DFT-r2SCAN gives Sr2RhPd3Ge4 in P-4m2 a reflectance at 450 nm of 48 %, a reflectance at 550 nm of 60 %, a reflectance at 633 nm of 65 % and a reflectance at 650 nm of 66 %. DFT-r2SCAN gives WZrB$_{2}$ in Amm2 (remark: metallic, and in good metals electrons carry most of the heat) a B/G of 1.37, a longitudinal sound velocity of 6.89 km s⁻¹, a shear sound velocity of 4.20 km s⁻¹, a Debye sound velocity v$_{D}$ of 4.63 km s⁻¹, a characteristic Debye temperature Θ of 608 K and a κ$_{min}$ of 1.7 W/m-K. DFT-r2SCAN gives TaAlO$_{4}$ in P2$_{1}$/c a B/G of 1.83, a longitudinal sound velocity of 7.48 km s⁻¹, a shear sound velocity of 4.21 km s⁻¹, a Debye sound velocity v$_{D}$ of 4.68 km s⁻¹, a characteristic Debye temperature Θ of 640 K and a κ$_{min}$ of 1.9 W/m-K. DFT-r2SCAN predicts that Pt$_{4}$Y in Imma has a formation energy of -0.83 eV per atom. DFT-r2SCAN gives FeTi$_{4}$ in I4/m (remark: metallic, and in good metals electrons carry most of the heat) a B/G of 2.40, a longitudinal sound velocity of 5.81 km s⁻¹, a shear sound velocity of 3.01 km s⁻¹, a Debye sound velocity v$_{D}$ of 3.37 km s⁻¹, a characteristic Debye temperature Θ of 402 K and a κ$_{min}$ of 1.1 W/m-K. DFT-r2SCAN predicts that Bi2Ir2O7 in Fd-3m has a real part of the dielectric function at 633 nm of 1.9 and an imaginary part of the dielectric constant at a wavelength of 633 nm of 1.7. DFT-r2SCAN predicts that RuV$_{2}$B$_{2}$ in P4/mbm has a mean atoms-in-molecules (AIM) charge on V of 1.26 e, a mean atoms-in-molecules (AIM) charge on Ru of -0.61 e and a mean atoms-in-molecules (AIM) charge on B of -0.96 e. DFT-r2SCAN predicts that Ta$_{3}$CsTe$_{3}$ in P6$_{3}$/m has a net magnetization of 0.00 μB per atom. DFT-r2SCAN gives CdCaLi$_{2}$Sb$_{2}$ in Pmc2$_{1}$ a ΔE(VB1–VB2) of 0.02 eV. DFT-r2SCAN gives Rb$_{2}$Na$_{2}$CmO$_{4}$ in C2/m an absolute local spin moment on curium including SOC of 5.36 μB. r2SCAN + SOC gives CePbRb$_{2}$Se$_{4}$ in P2/m a hole-band spin splitting of 0.00 meV, a valence-band spin-splitting constant of 0.00 eV Å, a spin-orbit-induced spin splitting in the conduction band of 0.00 meV and a conduction-band spin-splitting coefficient α of 0.00 eV Å. PBEsol+D4 predicts that Ga$_{2}$SSe$_{2}$ in Imm2 has a conduction-band effective mass of 0.15 mₑ. DFT-HSE06 gives RbNbP$_{2}$O$_{8}$ in C2/m a volume per atom of 16.4 Å³ per atom. DFT-r2SCAN predicts that AlZr$_{4}$ in I4/m has a mean atoms-in-molecules (AIM) charge on Zr of 0.28 e and a mean atoms-in-molecules (AIM) charge on Al of -1.11 e. HSE06 + SOC predicts that electrons in ordered Mg$_{0.2}$Hg$_{0.4}$Cd$_{0.4}$Te in I$\bar{4}$m2 has a (PF/τ)_max (300 K) of 1.1 ×10¹⁰ W/(m K² s), a (PF/τ)_max (600 K) of 2.9 ×10¹⁰ W/(m K² s) and a (PF/τ)_max (900 K) of 5.1 ×10¹⁰ W/(m K² s). DFT-r2SCAN gives V2MoH in I-4m2 a resistivity ρ at 300 K of 14.7 micro-ohm cm. DFT-r2SCAN predicts that ZrPa$_{8}$S$_{17}$ in C2/m has a zirconium electric field gradient (V$_{zz}$) of -5.76 ×10²¹ V/m², a η of the EFG at Zr of 0.44, a magnitude of C$_{Q}$(Zr) of 24.5 MHz and a Zr NQR frequency ν$_{NQR}$ (highest line) of 7.10 MHz. DFT-r2SCAN gives Ba$_{2}$As$_{2}$TeO$_{9}$ in P$\bar{1}$ a formation energy of -2.03 eV per atom. DFT-r2SCAN gives Pd2AgZn in Fm-3m (at 16 GPa) a volume per atom of 13.8 Å³ per atom. MACE-MPA-0 (machine-learned potential) gives CoRhFeSi in F$\bar{4}$3m (-1% [001] uniaxial strain) a lowest zone-centre optic mode frequency (negative when imaginary) of 184.7 cm^-1. r2SCAN+rVV10 gives a random alloy of Pb$_{0.933}$Ru$_{0.067}$Te in Fm$\bar{3}$m a volume per atom of 33.1 Å³ per atom. MS1 predicts that NbAlCo4 in Pmma (2 + 2 superlattice) (remark: doubtful: it includes the strain energy of another functional's geometry) has a formation energy of -0.31 eV per atom. DFT-r2SCAN predicts that PtCo$_{3}$ in Pmmm has an electronic density of states at the Fermi level N(E$_{F}$) of 0.73 per eV per atom. DFT-r2SCAN predicts that LiTaN2 in C2/c has a ΔE(VB1–VB2) of 0.01 eV.